Simulation summary

Task: estimate the r2SCAN+rVV10 result for CsLa2AgS4 (cesium lanthanum silver sulfide) (Cmcm).
Answer: shear modulus G 24.3 GPa, E 62.5 GPa, Poisson's ratio 0.29, crystallographic density Dx 4.78 g cm⁻³, bulk modulus B 49.1 GPa and Ranganathan–Ostoja-Starzewski anisotropy index 0.36

Q: What does r2SCAN+rVV10 give for YBiTe (yttrium bismuth telluride) (P4/nmm)?
A: The shear modulus G is 34.7 GPa, the E is 88.0 GPa, the Poisson's ratio is 0.27, the crystallographic density Dx is 7.97 g cm⁻³, the bulk modulus B is 62.8 GPa and the Ranganathan–Ostoja-Starzewski anisotropy index is 1.0.

Task: estimate the r2SCAN meta-GGA result for Y4Ru2Au intermetallic (R-3m).
Answer: shear modulus G 31.1 GPa, E 83.6 GPa, Poisson's ratio 0.35, crystallographic density Dx 7.79 g cm⁻³, bulk modulus B 90.1 GPa and Ranganathan–Ostoja-Starzewski anisotropy index 1.1

Task: estimate the r2SCAN meta-GGA result for Mg4SnGe (magnesium tin germanide) (P4/mmm).
Answer: shear modulus G 41.8 GPa, E 98.1 GPa, Poisson's ratio 0.17, crystallographic density Dx 3.38 g cm⁻³, bulk modulus B 50.2 GPa and Ranganathan–Ostoja-Starzewski anisotropy index 0.00

Q: What does r2SCAN meta-GGA give for Y2HfO5 (yttrium hafnium oxide) (Pnma)?
A: The shear modulus G is 75 GPa and the E is 195 GPa.

Q: What does r2SCAN meta-GGA give for Cu2MnTiS4 (I-42m)?
A: The shear modulus G is 20.8 GPa, the E is 57.3 GPa, the Poisson's ratio is 0.38, the crystallographic density Dx is 3.86 g cm⁻³, the bulk modulus B is 78.5 GPa and the Ranganathan–Ostoja-Starzewski anisotropy index is 0.51.

Q: What does r2SCAN+rVV10 give for TaRhP (tantalum rhodium phosphide) (Pnma)?
A: The shear modulus G is 87 GPa and the E is 235 GPa.

Task: estimate the r2SCAN meta-GGA result for BaInSn intermetallic (P63/mmc).
Answer: shear modulus G 21.8 GPa, E 54.0 GPa, Poisson's ratio 0.24, crystallographic density Dx 5.87 g cm⁻³, bulk modulus B 32.6 GPa and Ranganathan–Ostoja-Starzewski anisotropy index 1.1